DFT results

[DFT-r2SCAN] Cd3ZnS3Se (Pmm2): cell volume = 197.2 Å³, number of atoms in the cell = 8
[DFT-r2SCAN] PrZn3P3 (P6_3/mmc): cell volume = 282.8 Å³, number of atoms in the cell = 14, volume per atom = 20.20 Å³
[DFT-HSE06] MgBeSi2As3P (P1): cell volume = 163.2 Å³, number of atoms in the cell = 8
[DFT-r2SCAN] NiSi3 (R-3m): cell volume (hexagonal axes, Z = 6) = 378.2 Å³